{"formula": "MgGeZnO3", "sg": "P3m1, No. 156", "xc": "DFT-PBEsol", "unit-cell volume (6 atoms) [Å³]": 78.51}
{"formula": "Cu12Al3Ge", "sg": "P4/mmm, No. 123", "xc": "DFT-r2SCAN", "unit-cell volume (Z = 1) [Å³]": 194.2, "volume per atom [Å³]": 12.14}
{"formula": "SiSn", "sg": "P-6m2, No. 187", "xc": "GFN1-xTB (tight binding)", "unit-cell volume [Å³]": 109.1, "number of formula units Z": 2}
{"formula": "Pb7GaSn", "sg": "P312, No. 149", "xc": "DFT-PBEsol", "unit-cell volume [Å³]": 255.3, "number of formula units Z": 1}